triclinic NaSr4GdYAl(BO3)6 (space group P1); r2SCAN0; calculated minimum direct energy gap 7.87 eV; density ρ 4.45 g/cm³; energy relative to competing phases 18 meV per atom